First-principles data

Q: What does r2SCAN, harmonic, at constant volume give for KNaBa7Al12O24Te (space group R3m)?
A: The C_v (r2SCAN, harmonic, T = 298 K) is 842 J/(mol K).

Q: What does PBEsol+DMFT give for TaIrNiZn (space group I-4m2)?
A: The Sommerfeld constant is 2.120 mJ/(mol K²).